DFT results

Task: estimate the DFT (r2SCAN) result for MnPTi (P-62m).
Answer: ε″ (interband, 3 eV) 14 and ε″ (interband, 5 eV) 8.8

Task: estimate the DFT (r2SCAN) result for CaCu2F6 (C2/m).
Answer: distance to the convex hull 48 meV atom⁻¹, energy of cohesion 4.29 eV per atom and density 3.85 g/cm^3